With DFT-r2SCAN, we obtain for Ca₂Au₃Ga₄Al in P4̄m2 an enthalpy of formation of -0.59 eV atom⁻¹. With DFT-HSE06, we obtain for NaAg₂BiO₄ in P4/nmm a theoretical band gap including spin-orbit coupling of 0.00 eV. With DFT-r2SCAN, we obtain for SmNiGe3 in Cmmm a resistivity at 300 K with current parallel to a of 21 μΩ-cm, a b-axis resistivity at 300 K of 86 μΩ-cm and an electrical resistivity along the c axis at 300 K of 24 μΩ-cm. With PET-OMat-S (machine-learned potential), we obtain for BaTiNiAs₂ in I4̄m2 an atomic volume of 22.1 Å^3/atom. With DFT (LDA), we obtain for GaAlS2Se in Cm (+1% biaxial strain in the (100) plane, other dimensions held) a wavenumber of the lowest-lying optical phonon at the Brillouin zone centre (negative if imaginary) of 87.87 cm^-1. With DFT-PBEsol, we obtain for Y₅HfN₆ in C2/m a wavenumber of the lowest-lying optical phonon at the Brillouin zone centre (negative if imaginary) of 129.3 cm^-1. With r2SCAN+rVV10 shifted to the HSE06 gap, we obtain for Na₃LiNp₂Se₆ in C2/m a long-wavelength refractive index of 2.40, an optical dielectric constant of 5.76, a refractive index at a wavelength of 589 nm of 2.65, a zero-frequency electronic birefringence Δn(0) of 0.177, a Δn at 589 nm of 0.306 and an optical absorption edge at 1 μm⁻¹ (direct transitions only) of 2.29 eV. Calculations on In7Sn5 in Pmm2 with DFT-r2SCAN yield an imaginary part of the interband dielectric function at 0.5 eV of 204, an imaginary part of the interband dielectric function at 0.75 eV of 95, an imaginary part of the interband dielectric function at 1 eV of 54, an imaginary part of the interband dielectric function at 1.25 eV of 46, an imaginary part of the interband dielectric function at 1.5 eV of 39 and an imaginary part of the interband dielectric function at 2 eV of 20. With PBEsol+DMFT at 600 K with a fixed double counting, paramagnetic, we obtain for Ti5Fe2AlC5 in P4/mmm (double counting: fixed, bands: pbesol, kelvin: 600) a PM-state E_gap (DMFT) of 0.0 eV, a DFT+DMFT mass enhancement factor of 3.13, a Sommerfeld coefficient γ per formula unit from DMFT of 50.3 mJ/(mol K²), a largest long-lived local moment along one axis in paramagnetic DMFT of 1.52 Bohr magnetons and a largest DMFT instantaneous on-site magnetic moment (z component) of 2.16 Bohr magnetons. Calculations on La8SiBi3Te4 in R-3m with r2SCAN+rVV10 yield an absorption cross section per unit volume of a small sphere in water from 400 to 700 nm of 11 μm²/μm³ and an absorption cross section per unit volume of a small sphere in water from 700 to 1350 nm of 7.2 μm²/μm³. Calculations on TiCu₅In₂ in P4/mmm with DFT-r2SCAN yield a bare plasma frequency ω_pl of 3.16 eV, a v_F,rms of 4.23 ×10⁵ m/s, an electrical resistivity times electron MFP of 23.0 ×10⁻¹⁶ Ω m², a smallest principal plasma frequency of 2.96 eV, a ħω_p (max) of 3.26 eV and a resistivity scaling figure of merit ρλ for the best axis of 22.7 ×10⁻¹⁶ Ω m². Calculations on Cu₃SbSe₄ in P4̄3m (temp. 300 K) with DFT-r2SCAN yield a median free path ℓ of the phonons that carry heat of 75 nm, a median v_g of heat-carrying phonons of 2.0 km/s and a median relaxation time τ of the heat carriers of 28 ps. With DFT-r2SCAN, we obtain for BaAlSn₂ in Cmcm a n(Ba 5p) per atom summed over filled states of 6.0, an occupied Ba 5p band center relative to the Fermi level of -14.15 eV, a n(Al 3p) per atom summed over filled states of 2.3, an occupied Al 3p band center relative to the Fermi level of -3.73 eV, a n(Sn 5s) per atom summed over filled states of 1.5 and an occupied Sn 5s band center relative to the Fermi level of -7.42 eV. Calculations on Pd₂PtSn₄ in R3̄m with DFT-r2SCAN yield a n(Pd 4d) per atom summed over filled states of 9.3, an occupied Pd 4d band center relative to the Fermi level of -3.72 eV, a n(Pt 5d) per atom summed over filled states of 9.1, an occupied Pt 5d band center relative to the Fermi level of -3.64 eV, a n(Sn 5s) per atom summed over filled states of 1.5 and an occupied Sn 5s band center relative to the Fermi level of -7.44 eV. With HSE06+SOC, we obtain for positive charge carriers (holes) in Ba₂MgB₂S₆ in C2/m a maximum PF/τ at 300 K of 12 ×10¹⁰ W/(m K² s), a maximum PF/τ at 600 K of 28 ×10¹⁰ W/(m K² s) and a maximum PF/τ at 900 K of 42 ×10¹⁰ W/(m K² s). Calculations on PrNiSi2 in Cmcm with DFT-r2SCAN yield a mean imaginary part of the interband dielectric function from 800 to 2500 nm of 19. With DFT-PBEsol, we obtain for Ga₉NAs₈ in P31m a wavenumber of the lowest-lying optical phonon at the Brillouin zone centre (negative if imaginary) of 53.40 cm^-1. Calculations on Ca₆Pt₅ in Immm with DFT-r2SCAN yield a bare plasma frequency ω_pl of 3.30 eV, a v_F,rms of 5.96 ×10⁵ m/s, an electrical resistivity times electron MFP of 28.7 ×10⁻¹⁶ Ω m², a smallest principal plasma frequency of 3.21 eV, a ħω_p (max) of 3.41 eV and a resistivity scaling figure of merit ρλ for the best axis of 26.1 ×10⁻¹⁶ Ω m². With DFT-HSE06, we obtain for Tl₂Hg₂PaI₆ in C2/m a theoretical band gap of 2.64 eV. Calculations on Ca₂Ru₂Si₂B in C2/m with DFT-r2SCAN yield a mean imaginary part of the interband dielectric function from 800 to 2500 nm of 19. With DFT-r2SCAN, we obtain for Mg₂MnCu₃Sb₃ in Imm2 a largest atomic magnetic moment of 4.21 Bohr magnetons, a spontaneous magnetization of 0.00 T, a magnitude of the spin polarisation P at the Fermi energy of 0.00 % and an E(lowest non-FM order) − E(FM) of -21 meV per magnetic atom. Calculations on LaScHfO₅ in C2/m with DFT-r2SCAN yield an enthalpy of formation of -3.79 eV atom⁻¹. With MACE-MPA-0 (machine-learned potential), we obtain for Ta₂Mo₃IrAl₂ in P4mm a wavenumber of the lowest-lying optical phonon at the Brillouin zone centre (negative if imaginary) of 52.51 cm^-1. With DFT-r2SCAN, we obtain for Zr₃PdZn₂ in P4/mmm an EFG tensor eigenvalue V_zz for Pd of -6.49 ×10²¹ V/m², a palladium electric field gradient (EFG) asymmetry parameter of 0.02, an unsigned quadrupole coupling constant (QCC) of Pd of 104 MHz, a highest Pd NQR frequency of 31.1 MHz, an EFG tensor eigenvalue V_zz for Zn of 0.37 ×10²¹ V/m² and a zinc electric field gradient (EFG) asymmetry parameter of 0.35.